## glassy B51C14N35 (ρ = 2.341 g/cm³)
r2SCAN+rVV10 results
remark: a learned potential made the glass
Cahill-Pohl minimum thermal conductivity at 300 K: 1.8 W/(m K)
Cahill-Pohl minimum thermal conductivity at high temperature: 3.2 W/(m K)
longitudinal speed of sound: 11.0 km/s
transverse speed of sound: 6.38 km/s

## Ti4Te3Se (C2)
RPA@r2SCAN results
energy of formation: -0.8 eV per atom

## beta-tantalum oxynitride (P2_1/c), O vacancy defect
DD-RSH-CAM results
remark: further charges may be stable
zero phonon line (hole capture at charge +1): 2.44 eV
relaxation energy (hole capture at charge +1): 0.63 eV
mean phonon energy (hole capture at charge +1): 53 meV
lower bound on the Huang Rhys factor (hole capture at charge +1): 11.8
classical barrier to nonradiative capture (hole capture at charge +1): 1.30 eV
emission peak if radiative (hole capture at charge +1): 1.81 eV

## Ba3SrZn2Bi2Sb2 (Pm)
hybrid DFT (HSE06) results
lowest optical phonon at the zone centre (negative if imaginary): 33.32 cm⁻¹